First-principles data

CaAl2SiO6 (#5) was studied in r2SCAN (remark: signs depend on the cell's orientation), where its Pockels coefficient (r22) equals 0.49 pm/V, its Pockels coefficient (r43) equals -0.47 pm/V, its Pockels coefficient (r32) equals -0.44 pm/V, its Pockels coefficient (r63) equals -0.06 pm/V, its Pockels coefficient (r12) equals -0.04 pm/V and its Pockels coefficient (r41) equals -0.04 pm/V.

Within r2SCAN, LaYO2Te (I4mm) (remark: signs depend on the cell's orientation) is found to have a Pockels coefficient (r33) of 1.89 pm/V, a Pockels coefficient (r51) of -0.80 pm/V and a Pockels coefficient (r13) of -0.44 pm/V.

RbCO2N5 (#9) was studied in r2SCAN (remark: signs depend on the cell's orientation), where its Pockels coefficient (r11) equals -2.73 pm/V, its Pockels coefficient (r23) equals 2.63 pm/V, its Pockels coefficient (r31) equals 2.29 pm/V, its Pockels coefficient (r42) equals 1.86 pm/V, its Pockels coefficient (r21) equals 1.44 pm/V and its Pockels coefficient (r51) equals -1.10 pm/V.

Within r2SCAN, Ag2InBSe4 (#82) (remark: signs depend on the cell's orientation) is found to have a Pockels coefficient (r51) of 3.94 pm/V, a Pockels coefficient (r41) of 3.53 pm/V, a Pockels coefficient (r13) of 3.49 pm/V and a Pockels coefficient (r63) of 2.50 pm/V.

Within r2SCAN, SrMgF4 (Cmc21) (remark: signs depend on the cell's orientation) is found to have a Pockels coefficient (r42) of 1.91 pm/V, a Pockels coefficient (r13) of -0.53 pm/V, a Pockels coefficient (r33) of -0.49 pm/V, a Pockels coefficient (r51) of 0.20 pm/V and a Pockels coefficient (r23) of 0.17 pm/V.

Ba4Bi2O (I4mm) was studied in r2SCAN and r2SCAN+rVV10 (remark: signs depend on the cell's orientation), where its Pockels coefficient (r33) equals -4.88 pm/V, its Pockels coefficient (r51) equals 4.26 pm/V and its Pockels coefficient (r13) equals 2.89 pm/V.

Within r2SCAN, In4Sn3O12 (#1) (remark: signs depend on the cell's orientation) is found to have a Pockels coefficient (r31) of 0.17 pm/V, a Pockels coefficient (r51) of -0.16 pm/V, a Pockels coefficient (r52) of 0.15 pm/V, a Pockels coefficient (r41) of 0.12 pm/V, a Pockels coefficient (r63) of 0.11 pm/V and a Pockels coefficient (r53) of -0.10 pm/V.

Within r2SCAN and r2SCAN+rVV10, K2CaZr(C2O4)4·8H2O (#82) (remark: signs depend on the cell's orientation) is found to have a Pockels coefficient (r13) of -0.58 pm/V, a Pockels coefficient (r51) of -0.55 pm/V, a Pockels coefficient (r41) of -0.04 pm/V and a Pockels coefficient (r63) of -0.03 pm/V.

NaYMgWO6 (#4) was studied in r2SCAN (remark: signs depend on the cell's orientation), where its Pockels coefficient (r63) equals -0.06 pm/V and its Pockels coefficient (r43) equals 0.04 pm/V.

Within r2SCAN, SnV4O12 (#5) (remark: signs depend on the cell's orientation) is found to have a Pockels coefficient (r41) of -0.42 pm/V and a Pockels coefficient (r52) of -0.18 pm/V.

Within r2SCAN, Ba3SrN2F2 (Cm) (remark: signs depend on the cell's orientation) is found to have a Pockels coefficient (r42) of 14.8 pm/V, a Pockels coefficient (r33) of -10.4 pm/V, a Pockels coefficient (r23) of 8.03 pm/V, a Pockels coefficient (r21) of -6.82 pm/V, a Pockels coefficient (r62) of -5.11 pm/V and a Pockels coefficient (r53) of -4.46 pm/V.

BaCaMgP2 (Cmc21) was studied in r2SCAN and r2SCAN+rVV10 (remark: signs depend on the cell's orientation), where its Pockels coefficient (r33) equals 4.42 pm/V, its Pockels coefficient (r42) equals -1.25 pm/V, its Pockels coefficient (r23) equals -1.03 pm/V, its Pockels coefficient (r13) equals -0.89 pm/V and its Pockels coefficient (r51) equals -0.16 pm/V.